{"formula": "Ni6SnSb", "sg": "P-6m2", "xc": "RPA@r²SCAN", "mixing energy relative to Ni3Sn and Ni3Sb in the P63/mmc structure [meV atom⁻¹]": 5.018}